## BaTiO₃(112̄0) (R3m)/K₃P(101̄0) (P6₃/mmc) heterointerface
r2SCAN+rVV10 with HSE06 band edges results
valence offset (film less substrate): -3.21 eV
conduction offset (film less substrate): -0.419 eV

## Ru₂Mg₃ (P4₁32)
r²SCAN results
permittivity at 633 nm (ε1): 5.9
permittivity at 633 nm (ε2): 28